formula, symmetry, functional, valence-band separation Ev1 − Ev2 [eV]
defect stannite zinc indium selenide, -, r2SCAN+rVV10, 0.00
orthorhombic Cl3 I1 Ta1, "Immm, orthorhombic", r2SCAN+rVV10, 0.31
rhombohedral Cs2 Mg1 O6 Se2, "R-3m, rhombohedral", r2SCAN, 0.00
trigonal Ac1 K3 O9 U2, "P-3m1, trigonal", r2SCAN, 0.00
rhombohedral ordered Rb0.5K0.5I, "R-3m, rhombohedral", r2SCAN+rVV10, 0.00
tetragonal beryllium dihydroxide (Be(OH)2), "P41212, tetragonal", r2SCAN, 0.00
monoclinic C3 Na2 O2, "C2/c, monoclinic", r2SCAN, 0.00
cubic Ba1 H6 Ir1 Na1, "F-43m, cubic", r2SCAN, 0.00
monoclinic K2 Sc2 Se6 Sn1, "C2/m, monoclinic", r2SCAN+rVV10, 0.00
tetragonal Hg1 Na2 Se4 Sn1, "I-4, tetragonal", r2SCAN+rVV10, 0.31
rhombohedral Bi2 Ge1 Se4, "R-3m, rhombohedral", r2SCAN+rVV10, 0.72
Cs2TlIrF6, Fm-3m, r2SCAN, 0.00
monoclinic Ge1 K2 O2 S1, "C2/m, monoclinic", r2SCAN, 0.01
monoclinic La1 Nb1 O6 Ti1, "C2, monoclinic", r2SCAN, 0.02
tetragonal Cd2 Ga1 Na1 Te4, "I-42m, tetragonal", r2SCAN+rVV10, 0.15
YBi3Te6, P21/m, r2SCAN+rVV10, 0.25